Cd2 Hg1 S3 (Cmc2_1), antisite sulfur on the mercury sublattice (S_Hg) by HSE06 => E(+2/+1) - E_VBM 0.06 eV, E_CBM - E(+2/+1) 1.56 eV, E(+1/0) - E_VBM 0.77 eV, E_CBM - E(+1/0) 0.84 eV, E(0/-1) - E_VBM 1.56 eV, E_CBM - E(0/-1) 0.05 eV